Formula & Method & Interlayer binding energy [meV Å⁻²] & Interlayer distance d [Å] & Interfacial dipole step ΔV [eV] \\
\hline
GeBi₂Te₄/Sb₂Te₂Se bilayer & r²SCAN+rVV10 & 15.35 & 3.574 & -0.015 \\